r2SCAN gives Ca2RhGa3 in P63/mmc a resistivity × MFP, worst axis of 22.7 ×10⁻¹⁶ Ω m².
r2SCAN predicts that Sc2HfZr4Ti in P4/mmm, no. 123 has a resistivity × MFP, worst axis of 22.1 ×10⁻¹⁶ Ω m².
r2SCAN gives Mg2PtAl6 in P-3m1 a resistivity × MFP, worst axis of 18.8 ×10⁻¹⁶ Ω m².
r2SCAN predicts that Ca5PtAu4 in P4/mmm, no. 123 has a resistivity × MFP, worst axis of 11.9 ×10⁻¹⁶ Ω m².